Computed values

| Formula | Symmetry | Theory | Interband ε2 (0.5 eV) | Interband ε2 (0.75 eV) | Interband ε2 (1 eV) | Interband ε2 (1.25 eV) | Interband ε2 (1.5 eV) | Interband ε2 (2 eV) |
|---|---|---|---|---|---|---|---|---|
| Pd$_{3}$Te$_{2}$Se$_{2}$ | C2/m, #12 | DFT (r2SCAN) | 74 | 70 | 56 | 46 | 34 | 16 |
| MgZr2Nb | C2/m | DFT (r2SCAN) | 93 | 72 | 49 | 34 | 29 | 25 |